## orthorhombic Ba₂Zn₃Sn₅ (Ibam)
r2SCAN results
electrons per atom (filled shells, Sn 5p): 3.3
band centre from the Fermi level (filled shells, Sn 5p): -2.86 eV